DFT results

PdSr3 (Cmcm, #63) was studied in r2SCAN+rVV10, where its basal spacing of the crystal equals 7.01 Å and its closest atomic contact between neighboring layers equals 4.33 Å. ClH2HoO2 (P21/m, #11) was studied in r2SCAN+rVV10, where its basal spacing of the crystal equals 6.28 Å and its closest atomic contact between neighboring layers equals 2.45 Å. Within r2SCAN+rVV10, Nb3SBr4Cl3 (P3m1) is found to have a basal spacing of the crystal of 6.18 Å and a closest atomic contact between neighboring layers of 3.52 Å.